Computed values

Formula	Space group	System	Method	Result
Cr2B5	P-3m1	(10-12) surface	r2SCAN meta-GGA	work function 4.87 eV
SrCuInS3	P2_1/m	H in an interstitial position (H(i)), defect formation energy minimized over growth conditions	r2SCAN with HSE06 band edges	formation energy with Fermi level at valence band top (charge +1) 0.82 eV; formation energy with Fermi level at valence band top (charge 0) 2.12 eV; formation energy with Fermi level at valence band top (charge -1) 3.50 eV
HfPt2S5Se	P3m1	-	r2SCAN+D3(BJ)	volume 20.3 Å³/atom
Ba2Pd	I4_1/amd	-	r2SCAN meta-GGA	mean Bader basin volume (Ba) 45.0 Å³; mean Bader basin volume (Pd) 44.9 Å³